When amorphous Ge31As14Se55 is calculated with r2SCAN+rVV10 (remark: a learned potential made the glass), the density is 4.48 g/cc.

We ran r2SCAN meta-GGA on KMgBe2F8 (space group P-1) and found that its electron effective mass along a direction 15° from [1−11] is 13 mₑ and its electron effective mass along a direction 12° from [011] is 30 mₑ.

We ran r2SCAN meta-GGA on Pd2RuO6 (space group P42/mnm) and found that its density of states at the Fermi energy is 0.43 per eV per atom.

We ran r2SCAN meta-GGA on ordered Mg0.5Zn0.5 (space group Pnma) and found that its zinc 3d density of states at the Fermi energy per eV per zinc atom is 0.004.

We ran r2SCAN meta-GGA on In3Sn (space group Fm-3m) and found that its density of states at the Fermi energy is 0.43 per eV per atom.

When Cu3MnSe4 (space group I-42m) is calculated with HSE06 hybrid DFT, the computed single-spin-channel band gap is 3.25 eV.

We ran WC on Li2SiS3 (space group Cmc21) (2 GPa) and found that its cell volume per atom is 18.6 Å^3/atom.

When Zr2As (space group I4/mmm) (ε_[001] = -2%, uniaxial) is calculated with HSE06 hybrid DFT, the lowest zone-centre optic mode frequency (negative when imaginary) is 97.38 cm^-1.